Computed values

Within r²SCAN + spin-orbit coupling, tetragonal Pt$_5$Pd$_4$Co (P4/mmm, tetragonal) is found to have a magnetocrystalline anisotropy energy per unit volume of 3.76 MJ/m³, a magnetocrystalline energy of 3.5 meV per magnetic atom, an anisotropy field B$_a$ of 24 T, a magnetic hardness parameter κ of 5.51, a theoretical (BH)_max of 31 kJ/m³ and a spin magnetization of 0.39 T. Within r²SCAN + spin-orbit coupling, rhombohedral Co$_9$MnWV (R3m, rhombohedral) is found to have a magnetocrystalline anisotropy energy per unit volume of -1.82 MJ/m³, a magnetocrystalline energy of -0.14 meV per magnetic atom and a spin magnetization of 1.11 T. Within r²SCAN + spin-orbit coupling, trigonal VScTlCl$_6$ (P$\bar{3}$1c, trigonal) is found to have a magnetocrystalline anisotropy energy per unit volume of -0.013 MJ/m³ and a magnetocrystalline energy of -0.021 meV per magnetic atom. Within r²SCAN + spin-orbit coupling, trigonal MoCrLaO$_6$ (P$\bar{3}$1c, trigonal) is found to have a magnetocrystalline anisotropy energy per unit volume of 0.075 MJ/m³, a magnetocrystalline energy of 0.056 meV per magnetic atom, an anisotropy field B$_a$ of 0.64 T, a magnetic hardness parameter κ of 1.04, a theoretical (BH)_max of 17 kJ/m³ and a spin magnetization of 0.30 T. tetragonal Al$_2$Ir$_2$FeTi$_2$Mg (P$\bar{4}$m2, tetragonal) was studied in r²SCAN + spin-orbit coupling, where its magnetocrystalline anisotropy energy per unit volume equals 1.01 MJ/m³ and its magnetocrystalline energy equals 0.72 meV per magnetic atom. Within r²SCAN + spin-orbit coupling, tetragonal Fe$_4$Ge (I4/m, tetragonal) is found to have a magnetocrystalline anisotropy energy per unit volume of 1.56 MJ/m³, a magnetocrystalline energy of 0.15 meV per magnetic atom, an anisotropy field B$_a$ of 2.0 T, a magnetic hardness parameter κ of 0.71, a theoretical (BH)_max of 776 kJ/m³ and a spin magnetization of 1.97 T. Within r²SCAN + spin-orbit coupling, YMn2Ge2 (I4/mmm) is found to have a magnetocrystalline anisotropy energy per unit volume of 0.60 MJ/m³ and a magnetocrystalline energy of 0.17 meV per magnetic atom. Within r²SCAN + spin-orbit coupling, tetragonal InZn$_2$Rh$_4$Fe (P4/mmm, tetragonal) is found to have a magnetocrystalline anisotropy energy per unit volume of -0.66 MJ/m³, a magnetocrystalline energy of -0.46 meV per magnetic atom and a spin magnetization of 0.48 T. orthorhombic Rh$_2$MnSr$_2$ (Immm, orthorhombic) was studied in r²SCAN + spin-orbit coupling, where its magnetocrystalline anisotropy energy per unit volume equals 0.94 MJ/m³ and its magnetocrystalline energy equals 0.68 meV per magnetic atom. MnCO3 (P2/c) was studied in r²SCAN + spin-orbit coupling, where its magnetocrystalline anisotropy energy per unit volume equals 0.15 MJ/m³ and its magnetocrystalline energy equals 0.051 meV per magnetic atom. tetragonal Ru$_2$CoHf$_3$ (P4/mmm, tetragonal) was studied in r²SCAN + spin-orbit coupling, where its magnetocrystalline anisotropy energy per unit volume equals 0.64 MJ/m³, its magnetocrystalline energy equals 0.40 meV per magnetic atom and its spin magnetization equals 0.13 T. Within r²SCAN + spin-orbit coupling, Ti4MnBi2 (I4/mcm) is found to have a magnetocrystalline anisotropy energy per unit volume of -0.84 MJ/m³, a magnetocrystalline energy of -0.73 meV per magnetic atom and a spin magnetization of 0.08 T. orthorhombic RhNi$_{14}$Ge (Amm2, orthorhombic) was studied in r²SCAN + spin-orbit coupling, where its magnetocrystalline anisotropy energy per unit volume equals 0.29 MJ/m³, its magnetocrystalline energy equals 0.021 meV per magnetic atom, its anisotropy field B$_a$ equals 1.1 T, its magnetic hardness parameter κ equals 0.90, its theoretical (BH)_max equals 88 kJ/m³ and its spin magnetization equals 0.67 T. CrV2Te4 (C2/m) was studied in r²SCAN + spin-orbit coupling, where its magnetocrystalline anisotropy energy per unit volume equals 1.84 MJ/m³, its magnetocrystalline energy equals 0.66 meV per magnetic atom, its anisotropy field B$_a$ equals 8.6 T, its magnetic hardness parameter κ equals 2.81, its theoretical (BH)_max equals 58 kJ/m³ and its spin magnetization equals 0.54 T. Within r²SCAN + spin-orbit coupling, Rb2Fe4O7 (P-31m) is found to have a magnetocrystalline anisotropy energy per unit volume of 0.080 MJ/m³ and a magnetocrystalline energy of 0.021 meV per magnetic atom.